When tetragonal TiZrCl5F [I4mm, No. 107] is calculated with vdW-DF-C09 (remark: not the ground state; doubtful: it includes the strain energy of another functional's geometry), the energy of mixing from ZrTiF6 and ZrTiCl6 in the Fm-3m structure is 22.01 meV/atom.